DFT results

Calculations on SrMgAg4 in No. 216 with DFT (r2SCAN) yield a CIE L* of 89, a color coordinate a* of -5, a CIE b* of 16 and a colour coordinate C* (CIELAB) of 16.

With hybrid DFT (HSE06), we obtain for In on Ga's site next to interstitial Ga in beta-Ga2O3 in C2/m (remark: shallow levels aren't counted) a highest stable charge state of 3 e and a lower limit of the stable charge-state range of 1 e.

With r2SCAN with HSE06 band edges, we obtain for Te_I in NdBi2O4I in No. 123 a zero-phonon line for electron capture in charge state 0 of 0.86 eV, a lattice reorganization energy λ (e⁻ capture, initial q = 0) of 0.37 eV, a ⟨ħω⟩ (e⁻ capture, initial q = 0) of 26 meV, a lower bound on the HR factor for electron capture at charge 0 of 14.6, a classical electron capture barrier for charge state 0 of 0.16 eV and a luminescence band maximum for radiative capture of an electron by the defect with charge 0 of 0.48 eV.

Calculations on Rb2Se2 in P-62m with r2SCAN+rVV10 and r2SCAN (remark: signs depend on the cell's orientation) yield a piezoelectric modulus d11 of -2.3 pC/N.

With r2SCAN+rVV10, we obtain for In2ZrI6 in R-3 a depth of the monolayer conduction band minimum below the vacuum level of 4.14 eV, a monolayer thickness t (top to bottom atomic plane) of 3.33 Å, a relaxation strain of the exfoliated layer of -0.3 %, a centre-to-centre layer separation in the crystal of 6.43 Å and a minimum interatomic separation between neighbouring layers of 4.03 Å.

Calculations on VMo2SiC4 in P3m1 with DFT-PBEsol yield a lowest q = 0 optical phonon frequency ν_opt (minus sign if imaginary) of 113.9 cm⁻¹, a basal-plane resistivity due to electron-phonon scattering at room temperature of 62.48 μΩ-cm, a phonon-limited electrical resistivity ρ_c at room temperature of 357.1 μΩ-cm, an e-ph coupling constant of 0.746 and an average distance an electron travels between collisions at room temperature of 3.058 nm.

With r2SCAN+D3(BJ), we obtain for Ga3AlN2Sb2 in No. 6 (remark: doubtful: it includes the strain energy of another functional's geometry) a formation enthalpy of -0.19 eV per atom.

Calculations on Si3GeC6 in No. 8 (biaxially strained by +1.5% in the (100) plane, cell otherwise fixed) with DFT (r2SCAN) yield a lowest q = 0 optical phonon frequency ν_opt (minus sign if imaginary) of 161.8 cm⁻¹.

Calculations on Sr2Ti7O16 in No. 148 with r2SCAN+SOC yield a magnitude of the valence-band spin splitting of 0.00 meV, a spin-splitting coefficient α_VB of 0.00 eV Å, a spin splitting of the conduction band of 0.00 meV and a coefficient α of the linear-in-k spin splitting in the conduction band of 0.00 eV Å.

With DFT (r2SCAN), we obtain for Pt3Sb2S2 in No. 199 a mean net atomic charge of Pt from Bader analysis of -0.26 e, a mean net atomic charge of Sb from Bader analysis of 0.78 e and a mean net atomic charge of S from Bader analysis of -0.39 e.

With r2SCAN+D3(BJ)-ATM, we obtain for neutral Mg_Zn (site 2 of 3) in MgZnSe2 in No. 8 (24-site supercell, all Δμ = 0 relative to the elemental phases) (remark: doubtful: it includes the strain energy of another functional's geometry) an E_form of -1.30 eV.

With r2SCAN with HSE06 band edges, we obtain for F on O's site in AgSO3F in P21 (site 2a at 0.06 0.27 0.75) a zero-phonon line for electron capture in charge state 0 of 2.50 eV, a lattice reorganization energy λ (e⁻ capture, initial q = 0) of 1.24 eV, a ⟨ħω⟩ (e⁻ capture, initial q = 0) of 58 meV, a classical electron capture barrier for charge state 0 of 0.32 eV, a luminescence band maximum for radiative capture of an electron by the defect with charge 0 of 1.25 eV and a full width at half maximum of the emission band at room temperature for electron capture at charge 0 of 0.70 eV.